CuAl2-type FeGe2, temp. 300 K by r2SCAN -> wavenumber below which vibrational modes carry 50% of the heat current 78 1/cm, wavenumber below which vibrational modes carry 90% of the heat current 196 1/cm
titanium tin tantalum sulfide TiSnTaS6 (space group No. 8), sheet, 1-layer slab by r²SCAN+D3(BJ) -> average nearest-neighbor distance ⟨dNN⟩ 2.452 Å, height difference Δz between the highest and lowest atoms 2.915 Å, length of lattice vector a 3.482 Å, unit-cell parameter b 18.55 Å